First-principles data

CoFe (space group Pm-3m)
functional: MEAM (force field)
volume of the conventional unit cell (2 atoms): 23.36 Å³

Li4Ce3YSe8 (space group R-3m)
functional: DFT-r2SCAN
volume of the conventional unit cell (hexagonal axes): 1196 Å³
number of atoms in the cell: 48

NbSc<sub>4</sub>Te<sub>4</sub> (space group #12)
functional: PET-MAD-S 1.6 (machine-learned potential)
volume of the conventional unit cell: 466.8 Å³
number of atoms in the cell: 18

Cu3NiAl6 (space group Amm2)
functional: EAM (force field)
remark: doubtful: it relaxed to a cell whose proportions differ from the given one's by over 8%
volume of the conventional unit cell (Z = 2): 297.8 Å³

BaFPZn (space group #129)
functional: DFT-HSE06
volume of the conventional unit cell: 164.2 Å³
number of formula units Z: 2

Ge<sub>2</sub>NdPt<sub>2</sub> (space group #139)
functional: MACE-MPA-0 (machine-learned potential)
volume of the conventional unit cell: 191.6 Å³
number of atoms in the cell: 10
volume per atom: 19.16 Å³

MgS<sub>2</sub>Zn (space group #33)
functional: r²SCAN+rVV10
volume of the conventional unit cell: 334.1 Å³
number of formula units Z: 4

Bi<sub>3</sub>Ga<sub>3</sub>Se<sub>2</sub>Te<sub>4</sub> (space group #2)
functional: DFT-r2SCAN
volume of the conventional unit cell: 354.3 Å³
number of formula units Z: 1

CdMgSeTe (space group #25)
functional: PET-OMat-S (machine-learned potential)
volume of the conventional unit cell: 127.0 Å³
number of atoms in the cell: 4

InO<sub>5</sub>RhTi (space group #2)
functional: DFT-r2SCAN
volume of the conventional unit cell (16 atoms): 185.8 Å³
volume per atom: 11.61 Å³

Br<sub>6</sub>KNaSr<sub>2</sub> (space group #146)
functional: DFT-HSE06
volume of the conventional unit cell (hexagonal axes): 1113 Å³
number of atoms in the cell: 30

Co<sub>4</sub>CuNiW<sub>2</sub> (space group #129)
functional: DFT-PBEsol
volume of the conventional unit cell: 183.0 Å³
number of formula units Z: 2